DFT results

cubic Li2CdAl [F-43m, no. 216]; r2SCAN meta-GGA; reflectivity difference ΔR between polarisations at λ = 250 nm 0 points